Computed values

triclinic Ge$_5$CSi$_{10}$ (P1, triclinic) by PET-MAD-S 1.6 (machine-learned potential) → conventional cell volume 310.2 Å³, number of atoms in the cell 16
rhombohedral InHgPTe (R3m, rhombohedral) by HSE12s → unit cell volume (hexagonal axes, 12 atoms) 358.8 Å³, volume per atom 29.90 Å³
TaNS (P4/nmm) by r2SCAN → unit cell volume (6 atoms) 76.86 Å³, volume per atom 12.81 Å³
MoIr3 (I4/mmm) by SevenNet-0 (machine-learned potential) → unit cell volume (Z = 2) 118.3 Å³
monoclinic Cs$_6$BrCl$_5$ (C2/m, monoclinic) by r²SCAN+rVV10 → conventional cell volume 1017 Å³, number of atoms in the cell 24
tetragonal Sc$_5$SiSe$_4$ (I4/m, tetragonal) by PBEsol → volume of the conventional unit cell (20 atoms) 394.2 Å³, volume per atom 19.71 Å³
Fr2ScAgCl6 (Fm-3m) by r2SCAN → volume of the conventional unit cell (40 atoms) 1169 Å³
La5Si3 (P63/mcm) by r2SCAN → volume of the conventional unit cell (Z = 2) 482.9 Å³, volume per atom 30.18 Å³
orthorhombic GaCo$_2$YC (Cmcm, orthorhombic) by r2SCAN → unit cell volume (Z = 4) 273.2 Å³, volume per atom 13.66 Å³
trigonal BiMnCsCl$_6$ (P312, trigonal) by LDA → cell volume (9 atoms) 283.3 Å³, volume per atom 31.48 Å³
tetragonal Cr$_2$KCs$_2$Cl$_7$ (I4/mmm, tetragonal) by r²SCAN+U+rVV10 → volume of the unit cell (Z = 2) 657.6 Å³
triclinic Y$_3$La$_3$Ca (P$\bar{1}$, triclinic) by r2SCAN → unit cell volume 515.3 Å³, number of formula units Z 2
K2BaO2 (P-3m1) by BEEF-vdW → unit cell volume 117.1 Å³, number of atoms in the cell 5
monoclinic NpZnBaN$_3$ (P2$_1$/m, monoclinic) by r2SCAN → volume of the conventional unit cell 196.1 Å³, number of atoms in the cell 12, volume per atom 16.34 Å³
rhombohedral Be$_2$CsSbCl$_8$ (R$\bar{3}$, rhombohedral) by r²SCAN+rVV10 → unit-cell volume (hexagonal axes, 36 atoms) 906.8 Å³
rhombohedral V$_2$Al$_7$BeMgCsO$_{18}$ (R3m, rhombohedral) by r2SCAN → conventional cell volume (hexagonal axes) 1042 Å³, number of formula units Z 3, volume per atom 11.58 Å³
hexagonal CuBaO$_2$ (P6$_3$/mmc, hexagonal) by r2SCAN → cell volume V 175.4 Å³, number of atoms in the cell 8
BaLaAg2Zn2 (P-3m1) by r2SCAN → volume of the unit cell 158.3 Å³, number of atoms in the cell 6
Mn3Ni3SbAs2 (Imm2) by r2SCAN → conventional cell volume (Z = 2) 278.8 Å³
Heusler GaFe$_2$V by r2SCAN → unit-cell volume (Z = 4) 181.6 Å³, volume per atom 11.35 Å³
tetragonal InScGd$_2$O (P4/mmm, tetragonal) by r2SCAN (remark: not the ground state) → volume of the unit cell (5 atoms) 106.3 Å³
monoclinic ReSnS$_4$ (Cm, monoclinic) by SCAN+rVV10 → unit cell volume 243.8 Å³, number of formula units Z 2, volume per atom 20.32 Å³
rhombohedral CdK$_4$As$_2$ (R$\bar{3}$m, rhombohedral) by r2SCAN → unit cell volume (hexagonal axes) 807.3 Å³, number of atoms in the cell 21
rhombohedral NdKO$_2$ (R$\bar{3}$m, rhombohedral) by PBE → conventional cell volume (hexagonal axes) 213.8 Å³, number of atoms in the cell 12